First-principles data

HSE06 gives InZnOF3 in Amm2 a calculated least direct gap of 4.07 eV. HSE06 predicts that C24H22K2O12P4 in P-1 has a calculated least direct gap of 3.92 eV and a calculated band gap with spin-orbit coupling of 3.92 eV. HSE06 gives cubic ye'elimite (Ca4Al6O16S) a calculated least direct gap of 5.83 eV and a calculated band gap with spin-orbit coupling of 5.83 eV. HSE06 predicts that PbTiO3 (lead titanium oxide) in C2/m has a calculated least direct gap of 3.69 eV, a calculated band gap with spin-orbit coupling of 3.29 eV and a calculated least direct gap with spin-orbit coupling of 3.55 eV. HSE06 predicts that Cs4O12Cl in Im-3 has a calculated least direct gap of 1.30 eV. HSE06 gives NiNp3O10 (nickel neptunium oxide) in P-1 a calculated least direct gap of 2.93 eV. HSE06 predicts that Ca5Sb4 in Cmce has a calculated least direct gap of 0.75 eV, a calculated band gap with spin-orbit coupling of 0.27 eV and a calculated least direct gap with spin-orbit coupling of 0.69 eV. As measured, Ga2HgSe4 (I-4) has a smallest direct gap of 1.95 eV (thiogallate, 300 K, optical). QSGW with the vertex predicts that defect chalcopyrite Ga2HgSe4 (on the r2SCAN+rVV10 structure) has a calculated least direct gap of 2.26 eV.